Calculated properties

HgPO2F2 (P-1, #2) / vdW-DF3-opt2 / formation energy: -2.0 eV/atom
rhombohedral Ni$_{3}$Se$_{2}$ / r2SCAN+rVV10 / formation energy: -0.3 eV/atom; vs expt.: formation enthalpy = -179.5 kJ/mol (298.15 K, direct reaction calorimetry)
SrMgGe (Pnma) / r2SCAN+rVV10 / formation energy: -0.6 eV/atom
In$_{3}$Ho$_{5}$ (P6$_{3}$/mcm) / r2SCAN / formation energy: -0.5 eV/atom
BaMg(SO4)2 (P-3m1) / r2SCAN / formation energy: -2.3 eV/atom
VAsO$_{4}$ (I4$_{1}$md) / r2SCAN+rVV10 / formation energy: -2.0 eV/atom
CuAgI$_{2}$ (P$\bar{4}$m2) / HSE06 / formation energy: -0.4 eV/atom
SrPt4Ge4 (P42/nmc) / r2SCAN / formation energy: -0.6 eV/atom
In$_{3}$Hf$_{4}$C$_{2}$Cl$_{2}$ (P$\bar{3}$m1) / r2SCAN+rVV10 / formation energy: -1.1 eV/atom
MoSc$_{2}$B$_{6}$ (R$\bar{3}$m) / PBE / formation energy: -0.8 eV/atom
LiNiF2 (I41/amd) / r2SCAN+U / formation energy: -2.0 eV/atom
KCr2F6 (Fdd2) / r2SCAN+U / formation energy: -2.9 eV/atom
Nb$_{3}$CAs (Pnma) / r2SCAN / formation energy: -0.7 eV/atom
MoNbNaO$_{6}$ (R3) / r2SCANh / formation energy: -2.4 eV/atom
Te$_{2}$Se (C2) / r2SCAN+rVV10 / formation energy: 0.0 eV/atom
TaGeSi (I4mm) / LDA / formation energy: -0.4 eV/atom
Cd$_{2}$P$_{3}$Cl (C2/c) / HSE06 / formation energy: -0.5 eV/atom
L12 Rh$_{3}$Nb / SCAN / formation energy: -0.6 eV/atom
AuAgCl$_{4}$ (C2/c) / optB86b-vdW / formation energy: -0.5 eV/atom
Ni3Y2S2 (R-3m) / PBE / formation energy: -0.8 eV/atom
FeCoBeP (P4/nmm) / PBE / formation energy: -0.5 eV/atom
GeH2Br2 (C2/c) / rev-vdW-DF2 / formation energy: -0.2 eV/atom
Be$_{2}$MoC$_{2}$ (P6$_{3}$/mmc) / r2SCAN / formation energy: -0.2 eV/atom
TaTlS$_{3}$ (Pnma) / vdW-DF3-opt2 / formation energy: -0.9 eV/atom
TiUPN (P4/nmm) / r2SCAN+rVV10 / formation energy: -1.4 eV/atom
Rh$_{3}$Cs$_{2}$Te$_{4}$ (Fmmm) / PBE / formation energy: -0.5 eV/atom
LiNaSi$_{3}$O$_{7}$ (Pca2$_{1}$) / r2SCAN / formation energy: -2.8 eV/atom
W$_{2}$BiNaO$_{8}$ (P2/c) / HSE06 / formation energy: -2.0 eV/atom
PdMgLiSb (F$\bar{4}$3m) / r2SCAN / formation energy: -0.5 eV/atom
NaAsF6 (Cm) / r2SCAN / formation energy: -2.5 eV/atom
Ga$_{2}$SrO$_{4}$ (Cmcm) / r2SCAN / formation energy: -2.3 eV/atom
ordered Zr$_{0.25}$Ti$_{0.75}$H (Fmmm) / r2SCAN / formation energy: -0.4 eV/atom